First-principles data

delta-GaSe | PBE+D3(BJ) | conventional cell volume (Z = 8) 393.5 Å³
Ga7NP6 (space group I-4m2, tetragonal) | GGA-PBEsol | conventional cell volume 522.1 Å³ | number of formula units Z 2
Y3InTe2 (space group Immm) | r2SCAN+rVV10 | conventional cell volume (12 atoms) 352.6 Å³
Hf5TiN5 (space group C2/m, monoclinic) | GGA-PBEsol | conventional cell volume (Z = 2) 264.9 Å³
InGaAlAsSb2 (space group Cm) | MACE-MPA-0 (machine-learned potential) | conventional cell volume 712.2 Å³ | number of atoms in the cell 24 | volume per atom 29.67 Å³
Co3Pd2Si5 (space group C2/m) | GGA-PBEsol | conventional cell volume (20 atoms) 249.1 Å³
Cd2SSe (space group R-3m) | WC | conventional cell volume (hexagonal axes) 251.4 Å³ | number of formula units Z 3
NbSSe (space group P-3m1, trigonal) | PBE+D3(BJ) | conventional cell volume 119.7 Å³ | number of formula units Z 2
4H-ZnS (space group P63mc) | DFT-LDA | conventional cell volume 149.7 Å³ | number of atoms in the cell 8
Ag2In (space group Immm, orthorhombic) | HSE | conventional cell volume (Z = 2) 116.4 Å³
Ti2NbB4 (space group Imm2, orthorhombic) | r²SCAN | conventional cell volume 139.0 Å³ | number of formula units Z 2
BaSbH (space group R3m, rhombohedral) | r²SCAN | conventional cell volume (hexagonal axes) 277.2 Å³ | number of atoms in the cell 9
Sc5Co4Pd (space group P4/mmm, tetragonal) | GGA-PBEsol | conventional cell volume (Z = 1) 150.7 Å³
ScIrSn (space group P6_3/mmc, hexagonal) | r²SCAN | conventional cell volume (Z = 2) 111.1 Å³
LiCuIn2Se4 (space group I-4, tetragonal) | PET-OMAD-S (machine-learned potential) | conventional cell volume (16 atoms) 397.3 Å³
K2Sr8Te9 (space group R-3m, rhombohedral) | vdW-DF-cx | conventional cell volume (hexagonal axes, Z = 3) 2086 Å³ | volume per atom 36.59 Å³
V8Se3S (space group I4mm) | HSE06+D3(BJ) | conventional cell volume 331.3 Å³ | number of formula units Z 2 | volume per atom 13.80 Å³
ZrTaV2Se6 (space group R-3, rhombohedral) | r2SCAN+rVV10 | conventional cell volume (hexagonal axes) 646.5 Å³ | number of formula units Z 3
MgZn2Se3 (space group Imm2, orthorhombic) | r²SCAN | conventional cell volume (Z = 2) 286.7 Å³ | volume per atom 23.89 Å³
PtSbSe (space group P2_13, cubic) | MS-PBEl | conventional cell volume 255.7 Å³ | number of atoms in the cell 12 | volume per atom 21.31 Å³
Ni3PtAs8 (space group R-3, rhombohedral) | GGA-PBEsol | conventional cell volume (hexagonal axes, 36 atoms) 581.0 Å³ | volume per atom 16.14 Å³
Nb10C7 (space group C2/m, monoclinic) | r²SCAN | conventional cell volume 442.3 Å³ | number of atoms in the cell 34
Sm2Ti2O7 (space group Fd-3m) | r²SCAN | conventional cell volume (88 atoms) 1071 Å³
CeAc3N4 (space group Pmn2_1, orthorhombic) | r²SCAN | conventional cell volume (16 atoms) 323.7 Å³
InAuO (space group Cmme, orthorhombic) | DFT-LDA | conventional cell volume 226.5 Å³ | number of atoms in the cell 12
Zn2Al (space group Pmma, orthorhombic) | r²SCAN | conventional cell volume 179.5 Å³ | number of atoms in the cell 12
TiZr2 (space group I4/mmm, tetragonal) | optB86b-vdW | conventional cell volume (6 atoms) 125.4 Å³
KNa2S (space group P-3m1) | r²SCAN | conventional cell volume (Z = 2) 274.5 Å³
alpha-GeTe (space group R3m, rhombohedral) | r2SCAN+D4 | conventional cell volume (hexagonal axes, Z = 3) 167.9 Å³
LiS (space group P-1, triclinic) | GGA-PBEsol | conventional cell volume (4 atoms) 68.85 Å³
BaTeF6 (space group R-3m) | r2SCAN+rVV10 | conventional cell volume (hexagonal axes) 376.8 Å³ | number of atoms in the cell 24
Cd2SiTe4 (space group I-42m, tetragonal) | r²SCAN | conventional cell volume (14 atoms) 489.2 Å³